PBEsol predicts that Mo3Ni2 (C2/m) (on the lattice of Fe3Ni2) has a lowest optical phonon at the zone centre (negative if imaginary) of 125.7 cm⁻¹. r2SCAN gives AlP (P42/mnm) (at 600 K) a median free path (heat carriers) of 57 nm, a median speed (heat carriers) of 4.0 km/s and a median lifetime (heat carriers) of 13 ps.